LiBaAs (P-6m2), T = 300 K
functional: r2SCAN+rVV10
lattice heat conductivity: 4.0 W/m·K
κ_L (isotopically pure): 4.0 W/m·K
lattice contribution to the thermal conductivity with 100 nm grains: 2.9 W/m·K
thermal diffusivity α (lattice only): 2.8 mm²/s
volumetric specific heat at constant volume: 1.42 MJ/(m³ K)
heat-capacity-weighted anharmonic linewidth (% of frequency): 1.2

CaCuMg30O32 (P4/mmm), T = 600 K
functional: r²SCAN
lattice heat conductivity: 13 W/m·K
κ_L (isotopically pure): 13 W/m·K
lattice contribution to the thermal conductivity with 100 nm grains: 7.4 W/m·K
thermal diffusivity α (lattice only): 3.1 mm²/s
volumetric specific heat at constant volume: 4.05 MJ/(m³ K)
heat-capacity-weighted anharmonic linewidth (% of frequency): 2.3